| Crystal | Symmetry | System | Functional | Remark | Result |
|---|---|---|---|---|---|
| K3AuSe2 | R-3c | - | r2SCAN+rVV10 | - | heat capacity at constant volume (50 K) 76.8 J/(mol K); heat capacity at constant volume (100 K) 120.0 J/(mol K); heat capacity at constant volume (200 K) 141.0 J/(mol K); heat capacity at constant volume (298 K) 145.8 J/(mol K); heat capacity at constant volume (600 K) 148.8 J/(mol K); heat capacity at constant volume (1000 K) 149.4 J/(mol K) |
| RhFeV₂ | P4/mmm | - | r2SCAN | - | hull distance 121 meV/atom; cohesive energy of the solid 5.05 eV atom⁻¹; DOS(EF) 0.90 per eV per atom; band value of the electronic specific heat coefficient 8.52 mJ/(mol K²); ρ 8.19 g cm⁻³ |
| Ni₄La₂Ge₃Si | P4̄m2 | - | r2SCAN | - | hull distance 18 meV/atom; cohesive energy of the solid 5.00 eV atom⁻¹; DOS(EF) 0.63 per eV per atom; band value of the electronic specific heat coefficient 14.9 mJ/(mol K²); ρ 7.49 g cm⁻³ |
| AlPt₇Ca₂P₃ | I4̄m2 | - | r2SCAN | - | hull distance 0.0 meV/atom; cohesive energy of the solid 5.45 eV atom⁻¹; DOS(EF) 0.30 per eV per atom; band value of the electronic specific heat coefficient 9.2 mJ/(mol K²); ρ 11.99 g cm⁻³; SOC-corrected formation energy -0.981 eV atom⁻¹ |
| amorphous Ga47In29Sn24 oxide | - | - | r2SCAN+rVV10 | a learned potential made the glass | vibrational entropy (300 K) 2.42 k_B per atom; ZPE 67.5 meV/atom |
| glassy titanium hafnium aluminum oxide (Hf/(Ti+Hf+Al) = 0.27, Al/(Ti+Hf+Al) = 0.18) | - | - | r2SCAN+rVV10 | a learned potential made the glass | vibrational entropy (300 K) 2.06 k_B per atom; ZPE 75.9 meV/atom |
| VSiC₂ | R3m | - | PBEsol+DMFT | - | coefficient of the T-linear term in the electronic heat capacity 6.216 mJ/(mol K²) |
| Al₆CuRu | Fm3̄m | - | r2SCAN | - | wavenumber of the lowest-lying optical phonon at the Brillouin zone centre (negative if imaginary) 113.0 cm-1; mean linear thermal expansivity at 300 K 15.80 ppm/K; Grüneisen constant γ at 300 K 2.410; Cp at 300 K 187.36 J/(mol K); entropy at 298.15 K 218.64 J/(mol K) |
| Y2RhSn4 | Amm2 | - | r2SCAN | - | hull distance 64 meV/atom; cohesive energy of the solid 4.47 eV atom⁻¹; DOS(EF) 0.47 per eV per atom; band value of the electronic specific heat coefficient 7.70 mJ/(mol K²); ρ 7.25 g cm⁻³; SOC-corrected formation energy -0.650 eV atom⁻¹ |
| RhZr₄N₂ | Cmcm | - | r2SCAN | - | hull distance 15 meV/atom; cohesive energy of the solid 6.79 eV atom⁻¹; DOS(EF) 0.45 per eV per atom; band value of the electronic specific heat coefficient 7.35 mJ/(mol K²); ρ 7.58 g cm⁻³ |
| Cd₂SeTe | P3m1 | - | r2SCAN | - | wavenumber of the lowest-lying optical phonon at the Brillouin zone centre (negative if imaginary) 30.57 cm-1; mean linear thermal expansivity at 300 K 4.992 ppm/K; linear thermal expansion coefficient perpendicular to the c axis at 300 K 6.132 ppm/K; c-axis coefficient of thermal expansion (CTE) at 300 K 2.712 ppm/K; Grüneisen constant γ at 300 K 0.538; Cp at 300 K 97.24 J/(mol K) |
| La8Ir2Pt3 | C2/m | - | r2SCAN | - | hull distance 29 meV/atom; cohesive energy of the solid 5.72 eV atom⁻¹; DOS(EF) 0.78 per eV per atom; band value of the electronic specific heat coefficient 23.9 mJ/(mol K²); ρ 8.13 g cm⁻³; SOC-corrected formation energy -0.861 eV atom⁻¹ |
| Sc3MgN | Pm-3m | - | r2SCAN | - | lattice vibrational entropy at 50 K 4.5 J/(mol K); lattice vibrational entropy at 100 K 26.5 J/(mol K); lattice vibrational entropy at 200 K 79.0 J/(mol K); lattice vibrational entropy at 298 K 120.0 J/(mol K); lattice vibrational entropy at 600 K 201.0 J/(mol K); lattice vibrational entropy at 1000 K 263.5 J/(mol K) |
| MoFe4Au | F-43m | -2% biaxial strain in the (001) plane | PBEsol+DMFT | - | coefficient of the T-linear term in the electronic heat capacity 77.64 mJ/(mol K²) |
| GaPdTe₄ | P1̄ | - | PBEsol+DMFT | - | coefficient of the T-linear term in the electronic heat capacity 7.728 mJ/(mol K²) |
| Ga₃PdSc₃ | C2/m | - | r2SCAN | - | hull distance 15 meV/atom; cohesive energy of the solid 4.29 eV atom⁻¹; DOS(EF) 0.49 per eV per atom; band value of the electronic specific heat coefficient 7.98 mJ/(mol K²); ρ 5.63 g cm⁻³ |